Calculated properties

DFT (r2SCAN) predicts that Mg3In8 (space group C2/m, no. 12) has an average Bader volume of Mg of 8.8 Å^3 and an average Bader volume of In of 30.0 Å^3.

DFT (r2SCAN) predicts that Mo4SiB (space group P4/mcc, no. 124) has a real relative permittivity (n² − k²) at 633 nm of -0.04 and an imaginary part of the dielectric function at 633 nm of 28.

DFT (r2SCAN) predicts that Sr2PdIn7 (space group P-4m2, no. 115) has a heat of formation of -0.46 eV per atom.

DFT (r2SCAN) gives europium borate (EuBO3) (space group P-1, no. 2) a modulus of rigidity (G) of 48.8 GPa, a tensile modulus of 126 GPa, a Poisson ratio of 0.29, a mass per unit volume of 5.91 g/cm³, a B of 76.0 GPa and an elastic anisotropy (universal index) of 2.8.